First-principles data

compound; symmetry; theory; result
hexagonal Fe₂GaTe; P6₃/mmc; GGA-PBEsol; unit cell volume (Z = 6) 521.5 Å³
monoclinic Zn₅CdS₂SeTe₃; Cm; OFR2; "unit cell volume 594.9 Å³; number of formula units Z 2"
triclinic CaHPO₄; P1̄; r²SCAN; "unit cell volume (14 atoms) 156.8 Å³; volume per atom 11.20 Å³"
orthorhombic Li₃CuF₆; Pna2₁; SevenNet-0 (machine-learned potential); unit cell volume (Z = 4) 415.7 Å³
cubic NbO; Pm3̄m; DFT-LDA; "unit cell volume (Z = 3) 72.23 Å³; volume per atom 12.04 Å³"
hexagonal LaInO₃; P6₃/mmc; r2SCAN+SOC; unit cell volume (10 atoms) 157.0 Å³
orthorhombic TaVB₄; Pmma; MACE-MPA-0 (machine-learned potential); unit cell volume (12 atoms) 101.9 Å³
Cu2GeO3; Cc; HSE; "unit cell volume 309.4 Å³; number of atoms in the cell 24; volume per atom 12.89 Å³"
rhombohedral HfZn₃Ga₃; R3̄m; r²SCAN; "unit cell volume (hexagonal axes) 371.7 Å³; number of formula units Z 3"
hexagonal KBaMo₆S₆; P6̄; r²SCAN; "unit cell volume 292.6 Å³; number of atoms in the cell 14"
rhombohedral KLiTaNbO₆; R3; GGA-PBE; "unit cell volume (hexagonal axes, 30 atoms) 390.1 Å³; volume per atom 13.00 Å³"
Ba5Bi3; P63/mcm; r2SCAN+rVV10; "unit cell volume (Z = 2) 705.8 Å³; volume per atom 44.11 Å³"
GaTe; P-3m1; r²SCAN; "unit cell volume 128.1 Å³; number of formula units Z 2"
orthorhombic Pt₂AgGa; Fmmm; GGA-PBEsol; "unit cell volume 241.0 Å³; number of atoms in the cell 16; volume per atom 15.06 Å³"
monoclinic Pd₃Bi₂S₂; C2/m; r²SCAN; "unit cell volume 596.7 Å³; number of formula units Z 4"
Ti3AgS6; R-3; GGA-PBEsol; unit cell volume (hexagonal axes, Z = 3) 554.6 Å³
orthorhombic PtSnSe; Pbca; r2SCAN+rVV10; "unit cell volume 507.1 Å³; number of formula units Z 8"
PdZn3; I4/mmm; r²SCAN; "unit cell volume (Z = 2) 111.0 Å³; volume per atom 13.88 Å³"
monoclinic Hg₄SiS₆; Cc; r2SCANh; unit cell volume (44 atoms) 1045 Å³
tetragonal Nd₂CoO₄; I4/mmm; GGA-PBEsol; "unit cell volume 175.3 Å³; number of formula units Z 2; volume per atom 12.52 Å³"
Au3In; Pmmn; rMS-RPBEl; "unit cell volume 144.9 Å³; number of formula units Z 2"
trigonal Mg₃CdZn₂S₆; P3m1; GGA-PBEsol; unit cell volume (Z = 1) 261.1 Å³
LiAg3Cl6; Cmmm; r²SCAN; "unit cell volume 481.2 Å³; number of formula units Z 2"
rhombohedral ZnMn₆O₇; R3̄m; r2SCAN+U; unit cell volume (hexagonal axes, Z = 3) 453.2 Å³
monoclinic In₈Se₅S₃; Pm; PET-OMat-S+D3(BJ) (machine-learned potential); "unit cell volume 453.2 Å³; number of atoms in the cell 16"
AuSbTe; P212121; r2SCAN+rVV10; unit cell volume (Z = 4) 339.2 Å³
zincblende MgS; -; rev-vdW-DF2; "unit cell volume 182.6 Å³; number of atoms in the cell 8"
rhombohedral LaCuS₂; R3̄m; PET-MAD-S 1.6 (machine-learned potential); "unit cell volume (hexagonal axes, Z = 3) 355.0 Å³; volume per atom 29.58 Å³"
tetragonal CsPt₂Sb₂; I4/mmm; r2SCAN+rVV10; "unit cell volume (Z = 2) 291.5 Å³; volume per atom 29.15 Å³"
monoclinic MgAsSe₂I; C2/m; r2SCAN+rVV10; unit cell volume (Z = 4) 523.6 Å³
tetragonal CSi₄; I4̄m2; GGA-PBEsol; "unit cell volume 312.2 Å³; number of formula units Z 4"
hexagonal Mo₂BGe; P6₃/mmc; r2SCAN+SOC; "unit cell volume (8 atoms) 108.3 Å³; volume per atom 13.54 Å³"